With HSEsol, we obtain for KNbS2 (space group P-6m2, #187) a conventional cell volume of 76.92 Å³ and a number of atoms in the cell of 4.

With DFT (LDA), we obtain for Ta2V (space group I4/mmm, #139) a volume of the unit cell (Z = 2) of 94.11 Å³.

Calculations on wurtzite CrN with DFT (r2SCAN) yield a unit-cell volume of 43.40 Å³ and a number of atoms in the cell of 4.

With r²SCAN+U, we obtain for BrClFe (space group I-4, #82) a unit cell volume of 591.4 Å³, a number of formula units Z of 8 and a volume per atom of 24.64 Å³.

With DFT (r2SCAN), we obtain for Zr4PdAu (space group P4/mmm) a cell volume V (Z = 1) of 123.5 Å³ and a volume per atom of 20.58 Å³.

With hybrid DFT (HSE06), we obtain for Ag2CuGeTe4 (space group I-42m) a unit cell volume of 471.8 Å³, a number of formula units Z of 2 and a volume per atom of 29.49 Å³.

Calculations on Li3O4P (space group I-42m, #121) with SCAN+rVV10 yield a cell volume V of 149.8 Å³, a number of formula units Z of 2 and a volume per atom of 9.365 Å³.

Calculations on B2FeNi (space group P21/m, #11) with DFT (PBEsol) yield a unit-cell volume (8 atoms) of 61.91 Å³.

Calculations on AgNi2PdSc4 (space group R-3m, #166) with DFT (r2SCAN) yield a conventional cell volume (hexagonal axes) of 415.2 Å³, a number of atoms in the cell of 24 and a volume per atom of 17.30 Å³.

Calculations on La4Ni2Pd5 (space group P2/m, #10) with DFT (r2SCAN) yield a unit cell volume (11 atoms) of 236.6 Å³.

With r²SCAN+rVV10, we obtain for AsLi3 (space group P6/mmm, #191) a volume of the conventional unit cell (Z = 1) of 85.31 Å³.

Calculations on TiWC (space group Pmn21) with r²SCAN+SOC yield a unit cell volume (6 atoms) of 74.81 Å³.

With r²SCAN+rVV10, we obtain for Mg2P2Zn (space group P3m1, #156) a cell volume V of 90.70 Å³ and a number of formula units Z of 1.

Calculations on Ca3O12Ru2Sc2Sr (space group R3, #146) with SevenNet-l3i5 (machine-learned potential) yield a volume of the unit cell (hexagonal axes) of 753.8 Å³, a number of formula units Z of 3 and a volume per atom of 12.56 Å³.

With DFT (PBEsol), we obtain for CuPt-ordered Ga2AsSb (space group R3m) a unit cell volume (hexagonal axes) of 307.1 Å³ and a number of atoms in the cell of 12.

Calculations on spinel Mg2O4Si with PET-OMAD-S+D3(BJ) (machine-learned potential) yield a unit cell volume (Z = 8) of 518.6 Å³ and a volume per atom of 9.261 Å³.

Calculations on BCo2 (space group C2/m, #12) with r²SCAN+rVV10 yield a conventional cell volume (Z = 4) of 104.4 Å³.

Calculations on AgBSSe (space group Cc, #9) with hybrid DFT (HSE06) (remark: doubtful: it relaxed to a cell whose proportions differ from the given one's by over 8%) yield a cell volume of 375.1 Å³, a number of atoms in the cell of 16 and a volume per atom of 23.44 Å³.

With DFT (r2SCAN), we obtain for Ir3Mo (space group Cmcm, #63) a unit cell volume of 230.1 Å³ and a number of formula units Z of 4.

Calculations on Ba3Al3CdAu4 (space group Cm) with DFT (PBEsol) yield a unit cell volume of 533.4 Å³ and a number of atoms in the cell of 22.

Calculations on D019 Co3W (space group P63/mmc, #194) with DFT (r2SCAN) (remark: doubtful) yield a unit cell volume (Z = 2) of 90.86 Å³.

Calculations on OPb (space group Pmn21, #31) with DFT (LDA) (remark: doubtful) yield a cell volume V of 70.47 Å³ and a number of atoms in the cell of 4.

With BEEF-vdW, we obtain for GeRh2Zn (space group P4/mmm, #123) a cell volume of 56.96 Å³ and a number of atoms in the cell of 4.

Calculations on B3VW4 (space group P4/mbm, #127) with DFT (r2SCAN) yield a conventional cell volume (32 atoms) of 364.2 Å³.

With DFT (r2SCAN), we obtain for vacancy-ordered double perovskite Br6Cs2Pt a unit cell volume (Z = 4) of 1260 Å³ and a volume per atom of 34.99 Å³.

With DFT (r2SCAN), we obtain for MoO2 (space group Pnma) a cell volume (36 atoms) of 388.1 Å³.

With DFT (LDA), we obtain for fluorite-type CoSi2 (space group Fm-3m, #225) a unit cell volume (Z = 4) of 146.7 Å³.

With r²SCAN+rVV10, we obtain for BaO6V2 (space group C2/m, #12) a conventional cell volume (Z = 2) of 285.5 Å³.

Calculations on Al2BP3 (space group I-4m2, #119) with DFT (PBEsol) yield a unit cell volume (12 atoms) of 207.6 Å³ and a volume per atom of 17.30 Å³.

With r²SCAN+U, we obtain for Li3Co2FeO6 (space group C2/m) a conventional cell volume of 193.4 Å³ and a number of atoms in the cell of 24.

With DFT (r2SCAN), we obtain for K3FeO2 (space group P41212) a volume of the unit cell (24 atoms) of 532.3 Å³.

Calculations on Hg4Mg2SSe5 (space group Cm, #8) with PET-OMAD-S (machine-learned potential) yield a cell volume (Z = 2) of 652.5 Å³.